Computed values

orthorhombic HfZrP2S2 (space group Imm2, #44) by r2SCAN → average Bader charge of Hf 2.04 e, average Bader charge of Zr 1.97 e, average Bader charge of P -0.89 e, average Bader charge of S -1.11 e
P63/mmc ZrNi3(10-11)/P63/mmc Mg(10-10) interface by r2SCAN+rVV10 → work of separation 3.38 J m-2, minimum atom–atom distance between film and substrate 2.44 Å, work function of the film minus that of the substrate 1.04 eV
double perovskite Sr2SmBiO6 by r2SCAN shifted to the HSE06 gap → index of refraction at 589 nm for light polarized perpendicular to the ab-plane 2.03, refractive index along the b axis at 589 nm 2.05, refractive index n along [100] at λ = 589 nm 2.05
monoclinic Hf4Zn2In5 (space group P2/m, #10) by r2SCAN → shear modulus of elasticity 60.4 GPa, Young modulus 152 GPa, ν 0.25, calculated density 10.5 g/cc, bulk modulus (K) 103 GPa, universal anisotropic index 0.21